Computed values

HSE06 gives BiI5Sr4 in C2/m, #12 a theoretical band gap of 1.98 eV.
r2SCAN+U predicts that Ca2CoIrO6 in P-1, #2 has a theoretical band gap of 0.64 eV.
In the lab, MgSiO3 (enstatite, Pbca) shows a band gap of 8.8 eV (300 K, normal-incidence specular reflectance). r2SCAN+rVV10 gives clinoenstatite (MgSiO3) in P21/c a theoretical band gap of 5.61 eV.
r2SCAN+rVV10 predicts that HfMo2SnS8 in P2/m (at 4 GPa) has a theoretical band gap of 0.00 eV.
r2SCANh gives O7Ta2Zn2 in C2/c, #15 a theoretical band gap of 4.22 eV.
HSE06 predicts that a (10-10) slab of Al3CuTi2 in P63/mmc, #194 (4.4 Å slab) has a theoretical band gap of 0.00 eV.
PBEsol gives BiPrSe3 in Cmcm, #63 (lattice fixed to that of PrLuSe3) a theoretical band gap of 0.00 eV.
HSE06 gives Cl2Cs3I in P-3m1, #164 a theoretical band gap of 4.99 eV.